Simulation summary

Task: estimate the HSE06 + SOC result for valence-band holes in Ba₂ZnAsN (No. 11).
Answer: absolute Seebeck coefficient S(T = 900 K) at doping level N = 1e+18 cm⁻³ 602 μV K⁻¹, absolute Seebeck coefficient S(T = 900 K) at doping level N = 1e+19 cm⁻³ 406 μV K⁻¹, absolute Seebeck coefficient S(T = 900 K) at doping level N = 1e+20 cm⁻³ 209 μV K⁻¹ and absolute Seebeck coefficient S(T = 900 K) at doping level N = 1e+21 cm⁻³ 44 μV K⁻¹

Task: estimate the r2SCAN + SOC result for valence-band holes in Sr₂(NO₃)(OH)₃ (No. 189) (remark: The holes are so heavy that they may hop rather than move in bands, which the calculation assumes).
Answer: absolute Seebeck coefficient S(T = 900 K) at doping level N = 1e+18 cm⁻³ 890 μV K⁻¹, absolute Seebeck coefficient S(T = 900 K) at doping level N = 1e+19 cm⁻³ 691 μV K⁻¹, absolute Seebeck coefficient S(T = 900 K) at doping level N = 1e+20 cm⁻³ 493 μV K⁻¹ and absolute Seebeck coefficient S(T = 900 K) at doping level N = 1e+21 cm⁻³ 295 μV K⁻¹